{"formula": "Sr2ZnO2IBr", "sg": "I4mm, tetragonal", "xc": "r2SCAN+rVV10", "volume [Å³/atom]": 21.4}
{"formula": "LaYAuSi3", "sg": "Fmmm, orthorhombic", "xc": "r2SCAN", "intensity reflection coefficient at 450 nm [%]": 44, "intensity reflection coefficient at 550 nm [%]": 49, "intensity reflection coefficient at 633 nm [%]": 50, "intensity reflection coefficient at 650 nm [%]": 50}
{"formula": "Sr3Sn2Bi4", "sg": "C2/c, monoclinic", "xc": "r2SCAN+rVV10", "ωp [eV]": 1.14, "rms band velocity at the Fermi level [×10⁵ m/s]": 4.04, "ρ0λ product [×10⁻¹⁶ Ω m²]": 166, "minimum unscreened plasma frequency [eV]": 0.53, "maximum Drude plasma frequency [eV]": 1.74, "ρλ along the most favorable axis [×10⁻¹⁶ Ω m²]": 75.6}
{"formula": "CaLaSn2", "sg": "Amm2, orthorhombic", "xc": "r2SCAN", "enthalpy of formation [eV atom⁻¹]": -0.82}